Computed values

formula & space group & method & MLIP-relaxed volume (no DFT relaxation) [Å3/atom] & MLIP formation energy (MLIP-relaxed structure, no DFT relaxation) [eV per atom] & MLP-predicted formation energy with respect to competing phases for a structure relaxed by the MLP only, without DFT [meV atom⁻¹] \\
\hline
MgAu$_{2}$O$_{4}$ (magnesium gold oxide) & P$\bar{1}$ & a learned potential, on a structure that the potential relaxed and DFT didn't & 12.68 & -0.850 & 101 \\